First-principles data

| compound | space group | functional | Sommerfeld coefficient γ [mJ/(mol K²)] |
|---|---|---|---|
| ZrTiAs | I4/mmm, tetragonal | PBEsol+DMFT | 4.347 |